BiMo2S2 (P2_1/m, #11) by r2SCAN => shear elastic modulus 44.2 GPa, modulus of elasticity 111 GPa, Poisson's ratio 0.25, crystal density 7.63 g/cc, B 72.6 GPa, universal anisotropy 0.73
tetragonal LaOCl by r2SCAN => shear elastic modulus 37.4 GPa, modulus of elasticity 96.5 GPa, Poisson's ratio 0.29, crystal density 5.36 g/cc, B 75.1 GPa, universal anisotropy 0.48 [measured: density 5.41 g/cm³]
HfNbFe4Sn2 (P4/mmm, #123) by r2SCAN => shear elastic modulus 82 GPa, modulus of elasticity 205 GPa
TaNb3Cr8 (P3m1, #156) by r2SCAN => shear elastic modulus 74.1 GPa, modulus of elasticity 202 GPa, Poisson's ratio 0.36, crystal density 8.80 g/cc, B 247 GPa, universal anisotropy 0.18